formula & space group & case & functional & remark & result \\
\hline
strontium lanthanum gallate & I4mm & substitutional Li impurity at the Sr site & r2SCAN with HSE06 band edges & - & zero phonon line (electron capture at charge 0) 3.69 eV; relaxation energy (electron capture at charge 0) 1.16 eV; mean phonon energy (electron capture at charge 0) 42 meV; lower bound on the Huang Rhys factor (electron capture at charge 0) 27.5; classical barrier to nonradiative capture (electron capture at charge 0) 1.38 eV; emission peak if radiative (electron capture at charge 0) 2.53 eV \\
CsSbH2Cl8 & P-1 & H vacancy & r2SCAN+rVV10 with HSE06 band edges & - & zero phonon line (hole capture at charge -1) 2.23 eV; relaxation energy (hole capture at charge -1) 0.50 eV; mean phonon energy (hole capture at charge -1) 22 meV; lower bound on the Huang Rhys factor (hole capture at charge -1) 22.1; classical barrier to nonradiative capture (hole capture at charge -1) 1.50 eV; emission peak if radiative (hole capture at charge -1) 1.73 eV \\
BaLa$_2$O$_4$ & Fd$\bar{3}$m & O vacancy & r2SCAN with HSE06 band edges & further charges may be stable & zero phonon line (hole capture at charge +1) 2.66 eV; relaxation energy (hole capture at charge +1) 0.61 eV; mean phonon energy (hole capture at charge +1) 50 meV; lower bound on the Huang Rhys factor (hole capture at charge +1) 12.2; classical barrier to nonradiative capture (hole capture at charge +1) 1.73 eV; emission peak if radiative (hole capture at charge +1) 2.05 eV \\
Hf$_2$N$_2$S & P$\bar{3}$m1 & N vacancy & r2SCAN with HSE06 band edges & further charges may be stable & zero phonon line (electron capture at charge +2) 1.20 eV; relaxation energy (electron capture at charge +2) 0.52 eV; mean phonon energy (electron capture at charge +2) 37 meV; lower bound on the Huang Rhys factor (electron capture at charge +2) 14.1; classical barrier to nonradiative capture (electron capture at charge +2) 0.23 eV; emission peak if radiative (electron capture at charge +2) 0.68 eV \\
MgO & Fm-3m & interstitial Cr & DD-RSH-CAM & - & zero phonon line (electron capture at charge +3) 4.69 eV; emission width at 300 K (electron capture at charge +3) 0.91 eV \\
GeSi3O8 & P3221 & N on O's site, site 6c at 0.06 0.85 0.56 & r2SCAN with HSE06 band edges & further charges may be stable & zero phonon line (hole capture at charge -1) 3.62 eV; relaxation energy (hole capture at charge -1) 1.22 eV; mean phonon energy (hole capture at charge -1) 87 meV; lower bound on the Huang Rhys factor (hole capture at charge -1) 14.1; classical barrier to nonradiative capture (hole capture at charge -1) 1.18 eV; emission peak if radiative (hole capture at charge -1) 2.40 eV \\
Mg3BN3 & P4/mmm & Si on B's site & r2SCAN with HSE06 band edges & further charges may be stable & zero phonon line (hole capture at charge -2) 1.09 eV; relaxation energy (hole capture at charge -2) 0.54 eV; classical barrier to nonradiative capture (hole capture at charge -2) 0.14 eV; emission peak if radiative (hole capture at charge -2) 0.55 eV \\
SrGa2Ge2O8 & P21/c & Ga on Sr's site & r2SCAN with HSE06 band edges & - & zero phonon line (hole capture at charge 0) 2.90 eV; relaxation energy (hole capture at charge 0) 1.44 eV; mean phonon energy (hole capture at charge 0) 45 meV; classical barrier to nonradiative capture (hole capture at charge 0) 0.37 eV; emission peak if radiative (hole capture at charge 0) 1.46 eV; emission width at 300 K (hole capture at charge 0) 0.72 eV \\
CdZn2Te3 & Cc & interstitial Te & r2SCAN+rVV10 with HSE06 band edges & - & zero phonon line (electron capture at charge +1) 1.65 eV; relaxation energy (electron capture at charge +1) 0.20 eV; mean phonon energy (electron capture at charge +1) 18 meV; lower bound on the Huang Rhys factor (electron capture at charge +1) 11.1; classical barrier to nonradiative capture (electron capture at charge +1) 2.70 eV; emission peak if radiative (electron capture at charge +1) 1.45 eV \\
Na$_4$AgF$_5$ & Immm & substitutional S impurity at the F site, 2d position, fractional coordinates 0.5, 0, 0.5 & r2SCAN with HSE06 band edges & further charges may be stable & zero phonon line (electron capture at charge 0) 1.72 eV; relaxation energy (electron capture at charge 0) 1.05 eV; mean phonon energy (electron capture at charge 0) 36 meV; lower bound on the Huang Rhys factor (electron capture at charge 0) 28.9; classical barrier to nonradiative capture (electron capture at charge 0) 0.11 eV; emission peak if radiative (electron capture at charge 0) 0.67 eV \\
CaF2 & Pnma & O on F's site, site 4c at 0.48 0.25 0.84 & r2SCAN with HSE06 band edges & - & zero phonon line (electron capture at charge 0) 5.77 eV; relaxation energy (electron capture at charge 0) 2.05 eV; mean phonon energy (electron capture at charge 0) 41 meV; lower bound on the Huang Rhys factor (electron capture at charge 0) 49.6; classical barrier to nonradiative capture (electron capture at charge 0) 1.69 eV; emission peak if radiative (electron capture at charge 0) 3.72 eV \\
CdGaPS & R3m & substitutional Eu impurity at the Cd site & r2SCAN with HSE06 band edges & - & zero phonon line (electron capture at charge +1) 1.58 eV; relaxation energy (electron capture at charge +1) 0.10 eV; emission peak if radiative (electron capture at charge +1) 1.48 eV; emission width at 300 K (electron capture at charge +1) 0.17 eV \\
2H-tungsten diselenide & P6$_3$/mmc & H at an interstitial site & HSE06 & - & zero phonon line (hole capture at charge 0) 1.15 eV; relaxation energy (hole capture at charge 0) 0.41 eV; mean phonon energy (hole capture at charge 0) 33 meV; lower bound on the Huang Rhys factor (hole capture at charge 0) 12.4; classical barrier to nonradiative capture (hole capture at charge 0) 0.33 eV; emission peak if radiative (hole capture at charge 0) 0.74 eV \\
Y$_3$ScO$_6$ & R$\bar{3}$ & substitutional Cl impurity at the O site, 18f site, fractional coordinates 0.03, 0.21, 0.4 & r2SCAN with HSE06 band edges & - & zero phonon line (hole capture at charge 0) 5.02 eV; relaxation energy (hole capture at charge 0) 1.21 eV; mean phonon energy (hole capture at charge 0) 52 meV; lower bound on the Huang Rhys factor (hole capture at charge 0) 23.2; classical barrier to nonradiative capture (hole capture at charge 0) 2.98 eV; emission peak if radiative (hole capture at charge 0) 3.80 eV \\
Cu6NbVTe8 & P-42m & Nb vacancy & r2SCAN+rVV10 with HSE06 band edges & further charges may be stable & zero phonon line (electron capture at charge 0) 0.72 eV; relaxation energy (electron capture at charge 0) 0.04 eV; emission peak if radiative (electron capture at charge 0) 0.68 eV; emission width at 300 K (electron capture at charge 0) 0.11 eV \\
SiSeS & C2/m & H at an interstitial site & r2SCAN+rVV10 with HSE06 band edges & - & zero phonon line (electron capture at charge 0) 1.83 eV; relaxation energy (electron capture at charge 0) 1.87 eV \\
Ca$_2$BiF & P2$_1$/c & substitutional O impurity at the F site & r2SCAN+rVV10 with HSE06 band edges & further charges may be stable & zero phonon line (electron capture at charge 0) 1.34 eV; relaxation energy (electron capture at charge 0) 0.53 eV; mean phonon energy (electron capture at charge 0) 24 meV; lower bound on the Huang Rhys factor (electron capture at charge 0) 22.2; classical barrier to nonradiative capture (electron capture at charge 0) 0.30 eV; emission peak if radiative (electron capture at charge 0) 0.80 eV \\
monoclinic CdSO₄·H₂O & P2₁/c, monoclinic & Ag substitutional on Cd (Ag_{Cd}) & r2SCAN with HSE06 band edges & - & zero phonon line (electron capture at charge 0) 3.27 eV; relaxation energy (electron capture at charge 0) 1.23 eV; mean phonon energy (electron capture at charge 0) 88 meV; classical barrier to nonradiative capture (electron capture at charge 0) 0.84 eV; emission peak if radiative (electron capture at charge 0) 2.04 eV; emission width at 300 K (electron capture at charge 0) 0.80 eV \\
samarium oxyfluoride & R$\bar{3}$m & O-on-F antisite defect & r2SCAN with HSE06 band edges & - & zero phonon line (electron capture at charge 0) 5.12 eV; relaxation energy (electron capture at charge 0) 1.29 eV; mean phonon energy (electron capture at charge 0) 42 meV; lower bound on the Huang Rhys factor (electron capture at charge 0) 30.5; classical barrier to nonradiative capture (electron capture at charge 0) 2.82 eV; emission peak if radiative (electron capture at charge 0) 3.82 eV \\
beta-bismuth tetratitanate & - & O vacancy, 4i Wyckoff site with reduced coordinates (0.06, 0, 0.67) & r2SCAN with HSE06 band edges & further charges may be stable; By its imaginary polar vibration the perfect crystal would distort at 0 K, and these numbers are for the undistorted form & zero phonon line (hole capture at charge 0) 2.66 eV; relaxation energy (hole capture at charge 0) 1.06 eV; mean phonon energy (hole capture at charge 0) 39 meV; classical barrier to nonradiative capture (hole capture at charge 0) 0.60 eV; emission peak if radiative (hole capture at charge 0) 1.59 eV; emission width at 300 K (hole capture at charge 0) 0.60 eV \\